DFT results

| Compound | Space group | Method | Remark | Result |
|---|---|---|---|---|
| ScNi2Al | Fm-3m | DFT (r2SCAN) | - | total magnetization 0.00 μB per formula unit |
| SbPO4 | P21/m | HSE06+D3 | - | net moment per formula unit 0.00 μB |
| Sn4VSe10 | C2/m | rVV10 | another spin order may be lower | net magnetic moment 1.10 μB/formula unit |
| In4K | I4/mmm | DFT (r2SCAN) | - | net magnetic moment 0.00 μB/formula unit |
| CuYTe2 | P3m1 | DFT (r2SCAN) | - | total spin moment 0.00 μB per formula unit |
| MoK2OF5 | I4mm | rMGGAC | another spin order may be lower | magnetic moment 1.00 μB per formula unit |
| Ag4Mg7Ca3 | C2/m | DFT (r2SCAN) | - | net moment m per formula unit 0.00 μB |
| Sc2Zr2NiC5 | Cm | DFT (r2SCAN) | - | net magnetic moment 0.00 μB/formula unit |
| FeCoMg2LiS5 | C2 | DFT (r2SCAN) | - | total magnetic moment 2.0 μB per formula unit |
| half-Heusler NiZrSi | - | DFT (r2SCAN) | - | total magnetic moment 0.00 μB/formula unit |
| NiV3P4O16 | Pm | PBE+U | - | magnetic moment per formula unit 1.01 μB |
| Rh7Y8 | Pm-3m | DFT (r2SCAN) | - | magnetic moment 0.00 μB/formula unit |
| B1 TiC | - | DFT (r2SCAN) | - | magnetic moment per formula unit 0.00 μB |
| VBO4 | I-4 | r2SCAN+U | - | total magnetic moment per formula unit 0.00 μB |
| InPt2Na | Fm-3m | DFT (r2SCAN) | - | magnetic moment 0.00 μB/formula unit |
| Ruddlesden–Popper Ru2Sr3O7 | I4/mmm | DFT (r2SCAN) | - | net moment 4.10 μB/formula unit |